Simulation summary

C6H3CsN2O6 in P-1, electrons by r2SCAN with spin–orbit coupling -> absolute Seebeck coefficient S(T = 300 K) at doping level N = 1e+18 cm⁻³ -674 uV/K, absolute Seebeck coefficient S(T = 300 K) at doping level N = 1e+19 cm⁻³ -475 uV/K, absolute Seebeck coefficient S(T = 300 K) at doping level N = 1e+20 cm⁻³ -279 uV/K, absolute Seebeck coefficient S(T = 300 K) at doping level N = 1e+21 cm⁻³ -93 uV/K
lead aluminum osmium oxide (PbAlOsO₆) in P312 by HSE06 -> theoretical minimum direct band gap 0.89 eV
lithium niobium oxide (Li₈Nb₂O₉) in P1̄ by r2SCAN with spin–orbit coupling -> valence-band spin splitting Δv 0.00 meV, valence-band spin-splitting strength αv 0.00 eV Å, CB spin splitting 0.00 meV, linear spin-splitting coefficient of the conduction band 0.00 eV Å
MgIn2GeO6 in R3 by r2SCAN shifted to the HSE06 gap -> photon energy hν at the 1 per micron onset of direct absorption 4.20 eV, theoretical absorption onset energy minus bandgap 0.44 eV, photon energy hν at the 10 per micron onset of direct absorption 4.87 eV, optical absorption coefficient for vertical transitions at a wavelength of 589 nm 0.00 per μm, maximum theoretical PV efficiency for a 0.5-micrometer-thick absorber (direct absorption only) 0.1 %
chalcopyrite BeGeP₂ by r2SCAN (remark: signs depend on the cell's orientation) -> piezoelectric charge coefficient d14 -1.7 pC/N, piezoelectric charge coefficient d36 -1.5 pC/N
MnNa₃Sb₂Se₆ in C2/m by r2SCAN -> magnetization 0.17 T, Fermi-level spin polarization 40 %
InCr2F6 in C2 by HSE06 -> magnitude of the largest Cr magnetic moment within atomic spheres 3.16 μB
Pd₄CuAu₃ intermetallic in I4/mmm by r2SCAN -> formation energy from the elements -0.09 eV/atom
Cu₃AsSe₂S₂ in Fmm2 by r2SCAN with spin–orbit coupling (remark: The undoped crystal's own electrons and holes change the coefficient by 10 μV/K or more up to 10²¹ per cm³ at 300 K, up to 10²¹ at 600 K and up to 10²¹ at 900 K, and the second set's often at heavier doping and lower temperature too. Those values hang on the overlap, and on giving electrons and holes the same relaxation time. r2SCAN can close a real gap) -> ratio of a-axis electrical conductivity to relaxation time at 300 K without doping 38 ×10¹⁸ per Ω m s, ratio of a-axis electrical conductivity to relaxation time at 600 K without doping 43 ×10¹⁸ per Ω m s, ratio of a-axis electrical conductivity to relaxation time at 900 K without doping 51 ×10¹⁸ per Ω m s, intrinsic b-axis conductivity normalised by the relaxation time τ at 300 K 31 ×10¹⁸ per Ω m s, intrinsic b-axis conductivity normalised by the relaxation time τ at 600 K 36 ×10¹⁸ per Ω m s, intrinsic b-axis conductivity normalised by the relaxation time τ at 900 K 44 ×10¹⁸ per Ω m s
calcium silver rhodium oxide (CaAg₃Rh₄O₁₂) in Im3̄ by r2SCAN -> density of states at the Fermi level 0.29 per eV per atom
Na₃SbS₂Se₂ in Fmm2 by r2SCAN -> hole effective mass mh* harmonically averaged over directions 0.830 m_e
InBi in P4/nmm, holes by r2SCAN with spin–orbit coupling (remark: The undoped crystal's own electrons and holes change the coefficient by 10 μV/K or more up to 10²⁰ per cm³ at 300 K, up to 10²¹ at 600 K and up to 10²¹ at 900 K, and the second set's often at heavier doping and lower temperature too. Those values hang on the overlap, and on giving electrons and holes the same relaxation time. r2SCAN can close a real gap. HSE06 gives these bands no gap) -> absolute Seebeck coefficient S(T = 900 K) at doping level N = 1e+18 cm⁻³ 37 uV/K, absolute Seebeck coefficient S(T = 900 K) at doping level N = 1e+19 cm⁻³ 38 uV/K, absolute Seebeck coefficient S(T = 900 K) at doping level N = 1e+20 cm⁻³ 46 uV/K, absolute Seebeck coefficient S(T = 900 K) at doping level N = 1e+21 cm⁻³ 63 uV/K